DFT results

When SrSe2F10 (space group C2/c) is calculated with r²SCAN+rVV10 (remark: without LO-TO splitting), the highest-frequency Γ mode without LO–TO splitting is 658 1/cm.
When ScCu4Au (space group F-43m) is calculated with PBEsol (remark: without LO-TO splitting), the highest-frequency Γ mode without LO–TO splitting is 334 1/cm.
When LT-TiPtGe ((001) biaxial strain, ε = -0.8%) is calculated with PET-OMat-S (machine-learned potential) (remark: without LO-TO splitting), the highest-frequency Γ mode without LO–TO splitting is 238 1/cm.
When CuGaSe2 (space group Pm) (at 0.5 GPa) is calculated with rVV10 (remark: without LO-TO splitting), the highest-frequency Γ mode without LO–TO splitting is 247 1/cm. When CuGaSe2 (chalcopyrite, I-42d) at ambient pressure is measured, the highest zone-centre phonon is 273 cm⁻¹ (single crystal, E mode, Raman).
When GeSi5C2 (space group Pmm2) is calculated with HISS (remark: without LO-TO splitting), the highest-frequency Γ mode without LO–TO splitting is 727 1/cm.
We ran r2SCAN on Ba3ZrTi2O9 (space group P-3m1) (remark: has imaginary modes; without LO-TO splitting) and found that its highest-frequency Γ mode without LO–TO splitting is 771 1/cm.
When XeF4 (space group I4/m) (under 8 GPa pressure) is calculated with rVV10 (remark: without LO-TO splitting), the highest-frequency Γ mode without LO–TO splitting is 506 1/cm.
We ran r2SCAN on SrIn2O4 (space group Pnma) (remark: without LO-TO splitting) and found that its highest-frequency Γ mode without LO–TO splitting is 604 1/cm.
We ran r2SCAN on VRh (space group Cmmm) (+1.6% uniaxial strain along [001]) (remark: without LO-TO splitting) and found that its highest-frequency Γ mode without LO–TO splitting is 330 1/cm.
When K2TeOF4 (space group Cmcm) is calculated with r2SCAN (remark: has imaginary modes; without LO-TO splitting), the highest-frequency Γ mode without LO–TO splitting is 857 1/cm.
We ran PBEsol on Cd2B (space group P-3m1) (remark: without LO-TO splitting) and found that its highest-frequency Γ mode without LO–TO splitting is 566 1/cm.
We ran r2SCAN on elpasolite Cs2NaScF6 (space group Fm-3m) (remark: without LO-TO splitting) and found that its highest-frequency Γ mode without LO–TO splitting is 481 1/cm.
We ran r2SCAN on SrPdAsO6 (space group P312) (remark: without LO-TO splitting) and found that its highest-frequency Γ mode without LO–TO splitting is 687 1/cm.
We ran r2SCAN on KSrBi (space group F-43m) (remark: without LO-TO splitting) and found that its highest-frequency Γ mode without LO–TO splitting is 125 1/cm.
When NbSe2I2 (space group C2/m) is calculated with r²SCAN+D3(BJ) (remark: without LO-TO splitting), the highest-frequency Γ mode without LO–TO splitting is 341 1/cm.
When InGa3Al2N6 (space group C222) is calculated with PET-OMAD-S+D3(BJ) (machine-learned potential) (remark: without LO-TO splitting), the highest-frequency Γ mode without LO–TO splitting is 718 1/cm.
When HfTiSe2Te2 (space group Pm) is calculated with r²SCAN+D3(BJ) (remark: without LO-TO splitting), the highest-frequency Γ mode without LO–TO splitting is 271 1/cm.
When Ti3PtZn2 (space group P4mm) is calculated with PBEsol (remark: without LO-TO splitting), the highest-frequency Γ mode without LO–TO splitting is 291 1/cm.
When AlCl3 (space group R-3) (under 3 GPa pressure) is calculated with r²SCAN+D3(BJ) (remark: without LO-TO splitting), the highest-frequency Γ mode without LO–TO splitting is 459 1/cm.
We ran PET-OMat-S (machine-learned potential) on Mg6PtGa2 (space group P-62m) (remark: without LO-TO splitting) and found that its highest-frequency Γ mode without LO–TO splitting is 282 1/cm.
We ran r²SCAN+U on Cs3CrF7 (space group Pbam) (remark: without LO-TO splitting) and found that its highest-frequency Γ mode without LO–TO splitting is 633 1/cm.
We ran r2SCAN on ZnP2O6 (space group Cc) (remark: without LO-TO splitting) and found that its highest-frequency Γ mode without LO–TO splitting is 1326 1/cm.
We ran PET-OMat-S (machine-learned potential) on K2ZnCl4 (space group I4/mmm) (remark: without LO-TO splitting) and found that its highest-frequency Γ mode without LO–TO splitting is 211 1/cm.
When HfFe5 (space group Cmmm) is calculated with PBEsol (remark: without LO-TO splitting), the highest-frequency Γ mode without LO–TO splitting is 281 1/cm.